We ran DFT-r2SCAN on tetragonal Zr6MoRh in I4/mmm, tetragonal and found that its molybdenum electric field gradient (Vzz) is -2.91 ×10²¹ V/m², its η of the EFG at Mo is 0.00, its Mo quadrupolar coupling constant CQ (absolute value) is 1.55 MHz, its highest ν_NQR(Mo) is 0.464 MHz, its rhodium electric field gradient (Vzz) is 4.77 ×10²¹ V/m² and its η of the EFG at Rh is 0.00.

When KCu(HSeO3)2Br in P2/c is calculated with r2SCAN+U, the potassium electric field gradient (Vzz) is 1.28 ×10²¹ V/m², the η of the EFG at K is 0.79, the K quadrupolar coupling constant CQ (absolute value) is 1.86 MHz, the highest ν_NQR(K) is 1.02 MHz, the copper electric field gradient (Vzz) is -16.8 ×10²¹ V/m² and the η of the EFG at Cu is 0.44.

When monoclinic K2Ag2TeO6 in C2/m, monoclinic is calculated with DFT-r2SCAN, the tellurium electric field gradient (Vzz) is 8.08 ×10²¹ V/m² and the η of the EFG at Te is 0.47.

We ran r2SCAN+rVV10 on monoclinic Bi3AsS3 in P21/m, monoclinic and found that its arsenic electric field gradient (Vzz) is -3.90 ×10²¹ V/m², its η of the EFG at As is 0.07, its As quadrupolar coupling constant CQ (absolute value) is 29.3 MHz and its highest ν_NQR(As) is 14.7 MHz.

When HgCd2Se2S in Cmc21 is calculated with r2SCAN+rVV10, the cadmium electric field gradient (Vzz) is -1.71 ×10²¹ V/m², the η of the EFG at Cd is 0.22, the selenium electric field gradient (Vzz) is 5.43 ×10²¹ V/m², the η of the EFG at Se is 0.05, the sulfur electric field gradient (Vzz) is 2.85 ×10²¹ V/m² and the η of the EFG at S is 0.78.

When monoclinic LiSr2PuO6 in P21/c, monoclinic is calculated with r2SCAN+U, the lithium electric field gradient (Vzz) is -0.027 ×10²¹ V/m², the η of the EFG at Li is 0.79, the Li quadrupolar coupling constant CQ (absolute value) is 0.026 MHz, the highest ν_NQR(Li) is 0.014 MHz, the strontium electric field gradient (Vzz) is -4.07 ×10²¹ V/m² and the η of the EFG at Sr is 0.60.

We ran r2SCAN+U on Ce4ReBr5 in C2/m and found that its rhenium electric field gradient (Vzz) is 53.8 ×10²¹ V/m², its η of the EFG at Re is 0.83, its Re quadrupolar coupling constant CQ (absolute value) is 2525 MHz and its highest ν_NQR(Re) is 687 MHz.

When Ti6VTe2 in P-62m is calculated with DFT-r2SCAN, the vanadium electric field gradient (Vzz) is 3.98 ×10²¹ V/m², the η of the EFG at V is 0.00, the V quadrupolar coupling constant CQ (absolute value) is 5.01 MHz, the highest ν_NQR(V) is 1.07 MHz, the tellurium electric field gradient (Vzz) is -4.11 ×10²¹ V/m² and the η of the EFG at Te is 0.00.

We ran DFT-r2SCAN on rhombohedral Ca2LaZn2In2 in R-3m, rhombohedral and found that its indium electric field gradient (Vzz) is 3.64 ×10²¹ V/m², its η of the EFG at In is 0.00, its In quadrupolar coupling constant CQ (absolute value) is 67.9 MHz and its highest ν_NQR(In) is 11.3 MHz.

We ran DFT-r2SCAN on CaMnCoAs2 in Cm and found that its calcium electric field gradient (Vzz) is 1.90 ×10²¹ V/m², its η of the EFG at Ca is 0.68, its Ca quadrupolar coupling constant CQ (absolute value) is 1.87 MHz, its highest ν_NQR(Ca) is 0.382 MHz, its manganese electric field gradient (Vzz) is -1.47 ×10²¹ V/m² and its η of the EFG at Mn is 0.91.

When orthorhombic BaPt2Ge in Pnma, orthorhombic is calculated with DFT-r2SCAN, the barium electric field gradient (Vzz) is -6.62 ×10²¹ V/m², the η of the EFG at Ba is 0.02, the Ba quadrupolar coupling constant CQ (absolute value) is 37.8 MHz, the highest ν_NQR(Ba) is 18.9 MHz, the germanium electric field gradient (Vzz) is -6.14 ×10²¹ V/m² and the η of the EFG at Ge is 0.23.

We ran DFT-r2SCAN on tetragonal Nb5VSn2 in P-4m2, tetragonal and found that its vanadium electric field gradient (Vzz) is -1.50 ×10²¹ V/m², its η of the EFG at V is 0.00, its V quadrupolar coupling constant CQ (absolute value) is 1.89 MHz, its highest ν_NQR(V) is 0.405 MHz, its tin electric field gradient (Vzz) is -2.18 ×10²¹ V/m² and its η of the EFG at Sn is 0.31.